First-principles data

## Tl3Cd2UTe6 (C2/m)
r²SCAN+rVV10 results
n(Tl 6s) per atom summed over filled states: 1.9
thallium 6s band centre (filled states only, valence band top at zero): -4.70 eV
n(Tl 6p) per atom summed over filled states: 1.1
n(Cd 4d) per atom summed over filled states: 10
cadmium 4d band centre (filled states only, valence band top at zero): -8.52 eV
n(U 6d) per atom summed over filled states: 2.6